Computed values

* Fm-3m NbC(100) on Cmc21 Rb2S3(110): r2SCAN+rVV10 shortest distance across 2.68 Å, interface dipole 1.15 eV
* AlSb2Se2Cl4 [P-1]: r2SCAN+rVV10 bulk over shear modulus 2.40, longitudinal sound speed 2.45 km/s, transverse sound speed 1.27 km/s, mean sound speed 1.42 km/s, Debye temperature 137 K, minimum lattice thermal conductivity 0.29 W/(m K)
* cubic TaO (tantalum monoxide) [Pm3̄m, #221]: PBEsol + spin-orbit coupling superconducting temperature at other mu star (0.10) 2.3 K, superconducting temperature at other mu star (0.16) 0.66 K
* alpha-Na₂MgPb, hole transport: HSE06 + spin-orbit coupling highest power factor over relaxation time (300 K) 1.8 ×10¹⁰ W/(m K² s), highest power factor over relaxation time (600 K) 6.4 ×10¹⁰ W/(m K² s), highest power factor over relaxation time (900 K) 13 ×10¹⁰ W/(m K² s)